{"compound": "B1 RbF", "method": "CHGNet 0.3.0 (machine-learned potential)", "unit-cell volume (8 atoms) [Å³]": 191.9, "volume per atom [Å³]": 23.99}